orthorhombic NbOTe in Pmn2₁ by PET-OMat-S (machine-learned potential) -> volume of the conventional unit cell 111.2 Å³, number of atoms in the cell 6, volume per atom 18.54 Å³